## LaGaO3/Sr0.5Pb0.5TiO3 heterojunction (substrate: KTaO3(001))
a dielectric-dependent hybrid with spin–orbit coupling results
hole barrier from the first layer into the second: -1.021 eV
calculated first layer's gap: 5.462 eV
calculated second layer's gap: 2.618 eV

## Ge/ZnMgSe (Zn content 81.25%) heterojunction (substrate: Ge(110))
HSE06 with spin–orbit coupling results
hole barrier from the first layer into the second: 1.687 eV
calculated first layer's gap: 0.716 eV
calculated second layer's gap: 2.498 eV

## AlGaN (Al content 68.75%)/InAlN (In content 12.5%) heterojunction (substrate: AlN(10−10))
HSE06 with spin–orbit coupling results
remark: this method failed a lab check: barrier for holes
hole barrier from the first layer into the second: 0.046 eV

## β-(Al0.75Ga0.25)2O3/β-(Al0.25Ga0.75)2O3 heterojunction (substrate: β-(Al0.75Ga0.25)2O3(010))
a dielectric-dependent hybrid with spin–orbit coupling results
remark: this method failed a lab check: barrier for holes
hole barrier from the first layer into the second: -0.240 eV

## β-Ga2O3/β-AlIn0.25Ga0.75O3 on β-Ga2O3(001)
a dielectric-dependent hybrid with spin–orbit coupling results
remark: this method failed a lab check: barrier for holes
hole barrier from the first layer into the second: 0.138 eV

## GaSb/AlAs0.125P0.25Sb0.625 on GaSb(001)
HSE06 with spin–orbit coupling results
hole barrier from the first layer into the second: 0.572 eV
calculated first layer's gap: 0.589 eV
calculated second layer's gap: 1.170 eV

## Zn0.75Cd0.25S0.8125Te0.1875/Al0.875Ga0.125As0.9375Sb0.0625 heterojunction (substrate: GaAs(110))
HSE06 with spin–orbit coupling results
hole barrier from the first layer into the second: -0.685 eV
calculated first layer's gap: 2.070 eV
calculated second layer's gap: 1.759 eV

## AlAsSb (Sb content 25%)/CdSSe (Se content 43.75%) heterojunction (substrate: GaP0.3125Sb0.6875(110))
HSE06 with spin–orbit coupling results
hole barrier from the first layer into the second: 1.053 eV
calculated first layer's gap: 1.588 eV
calculated second layer's gap: 1.714 eV

## Ca0.5Pb0.5HfO3/Y0.5Bi0.5Sc0.75Lu0.25O3 on Y0.5Bi0.5Sc0.75Lu0.25O3(001)
a dielectric-dependent hybrid with spin–orbit coupling results
hole barrier from the first layer into the second: 0.117 eV
calculated first layer's gap: 4.369 eV
calculated second layer's gap: 4.186 eV

## β-Al0.5In0.25Ga1.25O3/β-Al1.5In0.25Ga0.25O3 heterojunction (substrate: β-Al0.5In0.25Ga1.25O3(001))
a dielectric-dependent hybrid with spin–orbit coupling results
remark: this method failed a lab check: barrier for holes
hole barrier from the first layer into the second: 0.399 eV

## Sr0.5Pb0.5Zr0.5Sn0.5O3/La0.5Bi0.5Sc0.5In0.5O3 heterojunction (substrate: KTaO3(001))
a dielectric-dependent hybrid with spin–orbit coupling results
hole barrier from the first layer into the second: -0.231 eV
calculated first layer's gap: 4.127 eV
calculated second layer's gap: 4.046 eV

## ZnMgSe (Zn content 93.75%)/Ge heterojunction (substrate: GaAs(110))
HSE06 with spin–orbit coupling results
hole barrier from the first layer into the second: -1.613 eV
calculated first layer's gap: 2.373 eV
calculated second layer's gap: 0.711 eV

## ZnSTe (Te content 25%)/Ge heterojunction (substrate: GaAs(110))
HSE06 with spin–orbit coupling results
hole barrier from the first layer into the second: -1.341 eV
calculated first layer's gap: 2.095 eV
calculated second layer's gap: 0.711 eV

## β-Al1.25In0.25Ga0.5O3/β-(Al0.75Ga0.25)2O3 heterojunction (substrate: β-(Al0.75Ga0.25)2O3(−201))
a dielectric-dependent hybrid with spin–orbit coupling results
remark: this method failed a lab check: barrier for holes
hole barrier from the first layer into the second: 0.377 eV

## KTa0.5Nb0.5O3/SrHfO3 heterojunction (substrate: SrHfO3(001))
a dielectric-dependent hybrid with spin–orbit coupling results
hole barrier from the first layer into the second: 0.607 eV
calculated first layer's gap: 3.102 eV
calculated second layer's gap: 6.437 eV

## In0.5Al0.3125Ga0.1875P/AlAsP (P content 18.75%) heterojunction (substrate: GaAs(001))
HSE06 with spin–orbit coupling results
hole barrier from the first layer into the second: -0.034 eV
calculated first layer's gap: 2.198 eV
calculated second layer's gap: 1.959 eV